Simulation summary

Formula	Space group	Theory	Result
triclinic Ce5C2Cl9	P-1	r²SCAN+U shifted to the HSE06 gap	computed onset above band gap 0.01 eV; onset of direct absorption at 10 per μm 2.56 eV; direct absorption at 589 nm 0.00 per μm; efficiency of an ideal solar cell 0.5 μm thick by direct absorption 13.5 %
orthorhombic PbPdCa	Pnma	r²SCAN	resistivity times mean free path along worst axis 26.8 ×10⁻¹⁶ Ω m²